Ra3EuNb2O9 in P-3m1 | r2SCAN | volume 15.7 Å³ per atom
spinel ZnGa2O4, [001] axis strained uniaxially by +0.8% | PET-OMAD-S (machine-learned potential) | volume 10.4 Å³ per atom
tetragonal YB4(001)/fcc Cu(100) junction | r2SCAN+rVV10 | work of separation 3.07 J/m² | shortest distance across 2.05 Å | contact potential 0.0416 eV
K2RuONCl5 in Pnma | r2SCAN | elastic constant (C11) 19.6 GPa | elastic constant (C12) 10.9 GPa | elastic constant (C13) 11.0 GPa | elastic constant (C22) 38.1 GPa | elastic constant (C23) 12.5 GPa | elastic constant (C33) 19.8 GPa
YAlCO in P63mc | r2SCAN | lowest optical phonon at the zone centre (negative if imaginary) 105.7 cm⁻¹ | mean electronic relative permittivity 6.726 | long-wavelength refractive index (mean over directions) 2.594 | birefringence (extraordinary less ordinary index) -0.343
InGaZnO4 in Imma | r2SCAN | lowest optical phonon at the zone centre (negative if imaginary) 91.42 cm⁻¹ | mean lattice thermal conductivity at 300 K 13.94 W/(m K) | mean lattice thermal conductivity at 300 K with a single isotope of each element 14.06 W/(m K)
BaSrAuN in Cmcm | r2SCAN + SOC (remark: The undoped crystal's own electrons and holes change the coefficient by 10 μV/K or more up to 10¹⁹ per cm³ at 300 K, up to 10²⁰ at 600 K and up to 10²¹ at 900 K, and the second set's often at heavier doping and lower temperature too. Those values, of which some even have their sign reversed, hang on the gap, and on giving electrons and holes the same relaxation time. r2SCAN usually makes a gap too narrow) | undoped Seebeck coefficient with scattering by density of states (300 K) -215 μV/K | undoped Seebeck coefficient with scattering by density of states (600 K) -160 μV/K | undoped Seebeck coefficient with scattering by density of states (900 K) -164 μV/K
ZnMoN2 in P63/mmc | PBEsol+U | lowest optical phonon at the zone centre (negative if imaginary) 85.07 cm⁻¹